| Crystal | Space group | System | Theory | Remark | Result |
|---|---|---|---|---|---|
| CsCrO3(OH) | P21/c | - | HSE06 hybrid DFT | - | theoretical smallest direct gap 4.42 eV; theoretical E_g (with SOC) 4.38 eV |
| infinite-layer LaNiO2 | - | - | LDA+U | doubtful | min. optical phonon freq. at Γ (imag. as negative) -37.89 cm-1 |
| HoTe3 | Cmcm | - | r2SCAN+rVV10 | - | repeat distance per layer in the bulk 12.78 Å; distance of closest approach between atoms of different layers 4.31 Å |
| Mg2N3Nb | C2/c | at 300 K | r2SCAN meta-GGA | - | phonon frequency below which 50% of the heat is carried 78 cm-1; phonon frequency below which 90% of the heat is carried 225 cm-1 |
| CsGeS5Ta | P-1 | - | r2SCAN+rVV10 | - | B/G 1.68; v_l 3.08 km/s; transverse elastic wave velocity v_t 1.77 km/s; average sound speed v_avg 1.97 km/s; T_Debye 198 K; minimum lattice thermal conductivity κ_min 0.42 W/m-K |
| CuDyOSe | P4/nmm | - | r2SCAN meta-GGA | - | ab-plane hole mass 0.61 m_e; hole effective mass along [001] 2.9 m_e |
| K4ZnPu3O12 | Im-3m | - | r2SCAN meta-GGA | - | E above hull 59 meV per atom; cohesive energy E_c 4.86 eV atom⁻¹; mass per unit volume 6.51 g/cc; SOC-corrected formation energy -2.494 eV atom⁻¹ |
| BaAgInSe3 | P21/m | - | HSE06 + SOC | - | intrinsic Seebeck coefficient along the direction of highest electrical conductivity at 900 K -278 μV/K; intrinsic S at T = 900 K along the principal axis with the second-largest σ -756 μV/K; thermoelectric power of the undoped crystal along its least conducting principal axis at 900 K -667 μV/K |
| ordered Cs0.5Rb0.5Ga0.5In0.5O2 | P2/m | - | r2SCAN+D3(BJ) | doubtful | hole effective mass m_h* harmonically averaged over directions 1.443 m_e |
| BMg2O5Sc | Pbam | mobile electrons | r2SCAN + SOC | - | Seebeck coefficient (1e+18 cm⁻³ doping, 900 K) -795 μV/K; Seebeck coefficient (1e+19 cm⁻³ doping, 900 K) -596 μV/K; Seebeck coefficient (1e+20 cm⁻³ doping, 900 K) -399 μV/K; Seebeck coefficient (1e+21 cm⁻³ doping, 900 K) -209 μV/K |
| CuGaWMo2O8 | Cmc21 | - | r2SCAN meta-GGA | - | ΔE_f -1.88 eV atom⁻¹ |
| Pb5Se7Sn2 | Immm | Immm order with 43% unlike pairs | GFN1-xTB (tight binding) | - | mean atomic volume 24.9 Å³/atom |
| H3NO6Sr2 | P-62m | O self-interstitial | r2SCAN with HSE06 band edges | - | zero-phonon line energy E_ZPL for capture of a hole by the defect with charge -2 3.12 eV; relaxation energy E_rel (hole capture, initial charge -2) 1.05 eV; average phonon energy for hole capture in charge state -2 110 meV; lower bound on the Huang–Rhys factor S for hole capture in charge state -2 9.5; classical NMP hole-capture barrier (initial charge state -2) 1.03 eV; emission peak energy for radiative hole capture in charge state -2 2.08 eV |
| O2Sc2Sn | I4/mmm | - | DFT (PBEsol) | - | mean atomic volume 16.6 Å³/atom |
| AlBaBi2Li | I-4m2 | - | r2SCAN+D3(BJ) | doubtful: it includes the strain energy of another functional's geometry | ΔE_f -0.66 eV atom⁻¹ |
| K2O6S2 | P321 | - | r2SCAN+rVV10 | - | theoretical band gap 6.04 eV |
| Pd3Zn | I4/mmm | - | r2SCAN-L | - | DOS near E_F (about ±0.2 eV) 0.805 states/eV per atom; average band velocity magnitude at E_F 2.718 10⁵ m/s |
| INaNi2O6 | R-3 | - | r2SCAN+U | - | maximum on-site magnetic moment 1.68 μB; spontaneous magnetization 0.00 T; energy change from FM to the most stable non-FM ordering -6 meV per magnetic atom |
| CaCu2F6 | C2/m | - | r2SCAN meta-GGA | - | shear elastic modulus 19.9 GPa; Young's modulus 53.3 GPa; Poisson's ratio 0.34; mass per unit volume 3.85 g/cc; incompressibility K 52.4 GPa; universal anisotropic index 5.8 |
| InLaSe2 | P21 | - | AM05 | - | theoretical smallest direct gap 0.146 eV |
| Mg2Pd3Sn3 | P63/mcm | Cd atom occupying a Mg lattice site, 1 in 8 | r2SCAN meta-GGA | - | DOS near E_F (about ±0.4 eV) 0.315 states/eV per atom |
| CCa2 | Fm-3m | - | vdW-DF-cx | - | compression modulus 58 GPa |
| Co4Fe3Rh | P4/mmm | - | r2SCAN meta-GGA | - | stiffness coefficient c11 351 GPa; stiffness coefficient c12 67.5 GPa; stiffness coefficient c13 177 GPa; stiffness coefficient c33 274 GPa; stiffness coefficient c44 145 GPa; stiffness coefficient c66 62.4 GPa |
| Al5NiRh2Ru2 | - | (110) surface slab, about 8 Å thick, with Ir for the outermost Ru | vdW-DF3-opt1 | - | WF 5.06 eV |